DFT results

HSE06 run on 6H-perovskite Ir₂MgBa₃O₉ finished: largest principal hole effective mass = 12 mₑ, density of states effective mass of holes = 5.9 mₑ, N_v at room temperature = 3.6e+20 cm⁻³